Calculated properties

stannite Cu2CdGeTe4(001) with a cubic SrTl(100) overlayer by r²SCAN+rVV10 → shortest film–substrate distance 3.23 angstrom, potential step due to the interface dipole -1.48 eV
β-TeO3, tellurium-site gold, with 12.5% gold by PBEsol+D3(BJ) → total magnetic moment per cell 0.996 μ_B, max. atomic spin moment ms 0.095 μ_B
Cr2Ni6Pd in C2/m by r²SCAN → elastic constant C11 303 GPa, elastic constant C12 152 GPa, elastic constant C13 110 GPa, elastic constant C22 258 GPa, elastic constant C23 154 GPa, elastic constant C33 304 GPa
amorphous Al52Sc27Mg21 oxide by HSE06 (remark: a learned potential made the glass) → calculated band gap (tail states included) 5.189 eV
cubic ScNiBi(110) with a cubic Cs2SnCl6(110) overlayer by r²SCAN+rVV10 → W_sep 0.88 J/m², shortest film–substrate distance 2.31 angstrom, potential step due to the interface dipole 1.11 eV
CsGdHgS3 in Cmcm by r²SCAN+rVV10 → magnitude of e²qQ/h at the Gd site 212 MHz, frequency of the uppermost Gd NQR line 110 MHz
Co2Al2GaSi (cobalt aluminum gallium silicide) in No. 74 by PBEsol (remark: without LO-TO splitting) → highest optical phonon frequency at Γ 400 1/cm
MgGeTeO6 in P-31c, Te on Ge's site by HSE06 (remark: further charges may be stable) → (2+/+) thermodynamic transition level above the valence band edge 3.13 eV, (2+/+) thermodynamic transition level below the conduction band edge 1.60 eV, (+/0) thermodynamic transition level above the valence band edge 3.17 eV, (+/0) thermodynamic transition level below the conduction band edge 1.56 eV